DFT results

Task: estimate the HSE result for Co4Ni4As3P (space group I4mm).
Answer: cell volume V (24 atoms) 280.5 Å³

Task: estimate the HSE result for Cs₂SnBr₄I₂ (space group I4/mmm, no. 139).
Answer: cell volume V 749.2 Å³ and number of atoms in the cell 18

Q: What does LDA give for BaCu2O3 (space group Cmmm)?
A: The cell volume V is 171.5 Å³ and the number of formula units Z is 2.

Q: What does HSE give for Sc₂SbS (space group R-3m, no. 166)?
A: The cell volume V (hexagonal axes, Z = 3) is 252.8 Å³.

Task: estimate the r²SCAN result for ZrHfNi2Ge4 (space group P4mm).
Answer: cell volume V 127.8 Å³ and number of atoms in the cell 8

Task: estimate the r²SCAN result for Ca₃₉RuO₄₀ (space group P4/m, no. 83).
Answer: cell volume V 1091 Å³ and number of atoms in the cell 80

Task: estimate the r2SCAN+rVV10 result for cuprous aluminum tetrabromide (space group P-42c, no. 112).
Answer: cell volume V (12 atoms) 333.6 Å³

Task: estimate the SevenNet-l3i5 (machine-learned potential) result for PbTiO2Te (space group P4mm).
Answer: cell volume V 100.3 Å³ and number of atoms in the cell 5

Q: What does r2SCAN+rVV10 give for K₃Sr₁₆Sm₅SbAsS₂₂ (space group P1, no. 1)?
A: The cell volume V (Z = 1) is 1307 Å³.

Q: What does r2SCAN+U give for Ca₃Mn₂WO₉ (space group P2₁/c, no. 14)?
A: The cell volume V (60 atoms) is 687.0 Å³.

Q: What does r²SCAN give for ZrV₃B₄ (space group Pmm2, no. 25)?
A: The cell volume V is 81.12 Å³ and the number of formula units Z is 1.

Task: estimate the r2SCAN+rVV10 result for HfNb₂Te₉ (space group P2₁/m, no. 11).
Answer: cell volume V 672.5 Å³ and number of formula units Z 2

Task: estimate the r²SCAN result for LiAlSi2O6 (space group C2/c).
Answer: cell volume V 389.6 Å³, number of formula units Z 4 and volume per atom 9.740 Å³

Q: What does LDA give for hafnium(IV) silicate (space group Cmmm, no. 65)?
A: The cell volume V (Z = 2) is 119.6 Å³.

Task: estimate the GGA-PBEsol result for RhTa₃ (space group Pm-3m, no. 221).
Answer: cell volume V (Z = 1) 66.86 Å³

Q: What does r²SCAN give for 15R-zinc monosulfide?
A: The cell volume V (hexagonal axes) is 586.6 Å³ and the number of formula units Z is 15.